SevenNet-l3i5 (machine-learned potential) gives Ba2MgCaSe4 (space group P2/m) a volume of 29.9 Å³/atom.
r2SCAN gives zirconium aluminum gallium nitride (Zr6AlGa2N3) (space group C2/m) a lattice constant a of 5.634 Å, a lattice constant b of 9.760 Å, a lattice constant c of 7.307 Å, a density of 6.464 g/cm³, a mean distance to the nearest neighbour of 2.435 Å and a β of the conventional cell of 104.9 °.
r2SCAN+rVV10 gives gold tin telluride (AuSnTe) (space group Pmn21) (remark: metallic, and in good metals electrons carry most of the heat) a bulk over shear modulus of 4.12, a longitudinal sound speed of 3.25 km/s, a transverse sound speed of 1.39 km/s, a mean sound speed of 1.57 km/s, a Debye temperature of 156 K and a minimum lattice thermal conductivity of 0.37 W/(m K).
SevenNet-0 (machine-learned potential) predicts that the neutral point defect V_Si in platinum gallium silicide (PtGaSi) (space group F-43m) (pure-element reservoirs, 48-atom supercell) has a formation energy of 0.53 eV.